DFT results

Calculations on CaGa2Te4 (#66) with r²SCAN yield a total spin moment per formula unit of 0.00 μB.